Q: What does r2SCAN+rVV10 give for 2H-LaBr2 (for T = 300 K)?
A: The cubic force at classical thermal amplitudes (% of harmonic) is 21, the four-phonon scattering as a percentage of all scattering of heat-carrying phonons is 14 and the coherence contribution to lattice thermal conductivity in percent is 1.

Task: estimate the r²SCAN result for rock-salt GaTe [Fm-3m] (for T = 300 K).
Answer: cubic force at classical thermal amplitudes (% of harmonic) 29, four-phonon scattering as a percentage of all scattering of heat-carrying phonons 31 and coherence contribution to lattice thermal conductivity in percent 5

Task: estimate the r²SCAN result for AgTeO4 [P21/c] (at 300 K).
Answer: cubic force at classical thermal amplitudes (% of harmonic) 15, four-phonon scattering as a percentage of all scattering of heat-carrying phonons 4 and coherence contribution to lattice thermal conductivity in percent 2

Q: What does r²SCAN give for Ca5Si2N6 [C2/m] (for T = 300 K)?
A: The cubic force at classical thermal amplitudes (% of harmonic) is 15, the four-phonon scattering as a percentage of all scattering of heat-carrying phonons is 10 and the coherence contribution to lattice thermal conductivity in percent is 32.

Task: estimate the r²SCAN result for rhombohedral NdOF (for T = 600 K).
Answer: cubic force at classical thermal amplitudes (% of harmonic) 22, four-phonon scattering as a percentage of all scattering of heat-carrying phonons 9 and coherence contribution to lattice thermal conductivity in percent 9

Q: What does r2SCAN+rVV10 give for SnGeSe4 [P-42c] (at 300 K)?
A: The cubic force at classical thermal amplitudes (% of harmonic) is 18, the four-phonon scattering as a percentage of all scattering of heat-carrying phonons is 14 and the coherence contribution to lattice thermal conductivity in percent is 8.

Q: What does r2SCAN+rVV10 give for CsGdMnSe3 [Cmcm] (at 600 K)?
A: The cubic force at classical thermal amplitudes (% of harmonic) is 30, the four-phonon scattering as a percentage of all scattering of heat-carrying phonons is 22 and the coherence contribution to lattice thermal conductivity in percent is 13.

Q: What does r²SCAN give for ZnAlON [Pca21] (for T = 600 K)?
A: The cubic force at classical thermal amplitudes (% of harmonic) is 22, the four-phonon scattering as a percentage of all scattering of heat-carrying phonons is 13 and the coherence contribution to lattice thermal conductivity in percent is 5.

Task: estimate the r2SCAN+rVV10 result for PtS2 [R-3m] (for T = 300 K).
Answer: cubic force at classical thermal amplitudes (% of harmonic) 13, four-phonon scattering as a percentage of all scattering of heat-carrying phonons 6 and coherence contribution to lattice thermal conductivity in percent 0.00

Q: What does r²SCAN give for GePN3 [P21] (for T = 600 K)?
A: The cubic force at classical thermal amplitudes (% of harmonic) is 16, the four-phonon scattering as a percentage of all scattering of heat-carrying phonons is 7 and the coherence contribution to lattice thermal conductivity in percent is 1.

Task: estimate the r²SCAN result for CsC10 [Im-3] (for T = 600 K).
Answer: cubic force at classical thermal amplitudes (% of harmonic) 13, four-phonon scattering as a percentage of all scattering of heat-carrying phonons 10 and coherence contribution to lattice thermal conductivity in percent 48

Task: estimate the r²SCAN result for ThTa2O7 [C2/m] (for T = 300 K).
Answer: cubic force at classical thermal amplitudes (% of harmonic) 12, four-phonon scattering as a percentage of all scattering of heat-carrying phonons 16 and coherence contribution to lattice thermal conductivity in percent 24

Q: What does r2SCAN+U give for ZnFe(PO4)2 [P21/m] (for T = 600 K)?
A: The cubic force at classical thermal amplitudes (% of harmonic) is 22, the four-phonon scattering as a percentage of all scattering of heat-carrying phonons is 19 and the coherence contribution to lattice thermal conductivity in percent is 30.

Task: estimate the r2SCAN+U result for MnSc2VO6 [P1] (for T = 300 K).
Answer: cubic force at classical thermal amplitudes (% of harmonic) 16, four-phonon scattering as a percentage of all scattering of heat-carrying phonons 5 and coherence contribution to lattice thermal conductivity in percent 6

Q: What does r²SCAN give for CuAl2Cr3Se8 [R3m] (for T = 300 K)?
A: The cubic force at classical thermal amplitudes (% of harmonic) is 17, the four-phonon scattering as a percentage of all scattering of heat-carrying phonons is 5 and the coherence contribution to lattice thermal conductivity in percent is 2.

Q: What does r²SCAN give for Cu2(PO4)(OH) [P21/c] (at 300 K)?
A: The cubic force at classical thermal amplitudes (% of harmonic) is 16.